First-principles data

At the DFT-PBEsol level, Sr2Pd2Al (Fdd2) shows a volume of the unit cell of 954.4 Å³, a number of formula units Z of 8 and a volume per atom of 23.86 Å³.

According to DFT-r2SCAN, Na2BeSi5O12 (C2) has a cell volume (Z = 2) of 392.4 Å³.

At the DFT-r2SCAN level, Cs2TlGaTe4 (I-42m) shows a cell volume V of 637.6 Å³, a number of formula units Z of 2 and a volume per atom of 39.85 Å³.

At the DFT-r2SCAN level, Fe5Ir (Cmmm, no. 65) shows a cell volume V (Z = 2) of 148.2 Å³ and a volume per atom of 12.35 Å³.